Computed values

* MoTaHfC₃ in C2/c, monoclinic: PBE unit-cell volume (Z = 4) 271.9 Å³
* In₃Au₃S₃Te₂Se in Cm, monoclinic: HSE06 (remark: doubtful: this method may have relaxed the cell to another structure than the given one) unit-cell volume 715.3 Å³, number of atoms in the cell 24
* Cr₂GaCuSe₆ in R3, rhombohedral: PBEsol unit-cell volume (hexagonal axes, 30 atoms) 576.4 Å³
* fluorite-type CoSi2 in Fm-3m: PBE unit-cell volume 153.9 Å³, number of formula units Z 4
* Na₃Li(SO₄)₂·6H₂O in R3c, rhombohedral: revPBE unit-cell volume (hexagonal axes, Z = 6) 2079 Å³
* SnRhAg₂₃Sb₇O₃₂ in C2, monoclinic: r2SCAN unit-cell volume 1764 Å³, number of atoms in the cell 128
* Zn₄BeSe₃Te₂ in Imm2, orthorhombic: PBEsol unit-cell volume 468.1 Å³, number of formula units Z 2
* MoSTe in P-3m1, trigonal: PBE+D3(BJ) unit-cell volume 123.4 Å³, number of formula units Z 2
* ordered In₂Si₁.₅Ge₀.₅O₇ in Pm, monoclinic: r2SCAN unit-cell volume (22 atoms) 263.7 Å³, volume per atom 11.99 Å³
* Ga₂La₅ in Ibam, orthorhombic: MACE-MPA-0 (machine-learned potential) unit-cell volume 849.3 Å³, number of formula units Z 4
* ordered Si₀.₁₂₅Ge₀.₈₇₅ in P-43m, cubic: AM05 unit-cell volume (8 atoms) 184.0 Å³
* ordered InSbSe₁.₅Te₁.₅ in Imm2, orthorhombic: LDA unit-cell volume 541.5 Å³, number of atoms in the cell 20
* RbAlIn2I6 in R3: PBEsol unit-cell volume (hexagonal axes, 30 atoms) 1277 Å³, volume per atom 42.58 Å³
* Sc₆SiS₄ in Cmcm, orthorhombic: r2SCAN+rVV10 unit-cell volume (44 atoms) 813.6 Å³
* BeTm₂O₄ in Pnma, orthorhombic: r2SCAN unit-cell volume (Z = 4) 345.5 Å³
* Zn₂Cu₂Mg₃P₄ in P-3m1, trigonal: PET-OMat-S (machine-learned potential) unit-cell volume (Z = 1) 182.2 Å³
* EuB₆ in Pm-3m, cubic: PBE0 unit-cell volume 72.38 Å³, number of formula units Z 1
* Cs₂ClBr in P4/mmm, tetragonal: PBEsol unit-cell volume 144.1 Å³, number of formula units Z 1
* Sr3In in P4/mmm: PBEsol unit-cell volume 168.7 Å³, number of atoms in the cell 4
* Al₂C in R-3m, rhombohedral: r2SCAN+D4 unit-cell volume (hexagonal axes) 118.1 Å³, number of atoms in the cell 9, volume per atom 13.12 Å³
* ZnRh₃Sc₂ in P-3m1, trigonal: r2SCAN unit-cell volume (6 atoms) 91.98 Å³
* MoWS₄ in P-3m1, trigonal: optB86b-vdW unit-cell volume 215.1 Å³, number of formula units Z 2, volume per atom 17.93 Å³
* WCdSr₂O₆ in Pmmn, orthorhombic: r2SCAN unit-cell volume (20 atoms) 279.4 Å³, volume per atom 13.97 Å³
* ZnMg₅As₄ in C2, monoclinic: r2SCAN+rVV10 unit-cell volume 432.8 Å³, number of formula units Z 2
* Ga₈TmGd₇O₂₄ in Cm, monoclinic: r2SCAN unit-cell volume (80 atoms) 892.8 Å³, volume per atom 11.16 Å³
* β-Na₂S₂ in P6₃/mmc, hexagonal: PBE unit-cell volume 181.8 Å³, number of atoms in the cell 8
* InZr₂N in Cmcm, orthorhombic: r2SCAN unit-cell volume (Z = 4) 275.7 Å³
* sphalerite ZnSe: PET-OMat-S (machine-learned potential) unit-cell volume (8 atoms) 189.1 Å³
* Y2ZrO5 in Pnma: MACE-MPA-0 (machine-learned potential) unit-cell volume 474.0 Å³, number of formula units Z 4
* RbAuTe in P63/mmc: r2SCAN+rVV10 unit-cell volume (6 atoms) 196.7 Å³, volume per atom 32.78 Å³
* IrNb₆As in Pm-3, cubic: r2SCAN unit-cell volume 136.2 Å³, number of formula units Z 1
* ZnSn₂CuO₄ in P4mm, tetragonal: rev-vdW-DF2 unit-cell volume 133.1 Å³, number of formula units Z 1, volume per atom 16.64 Å³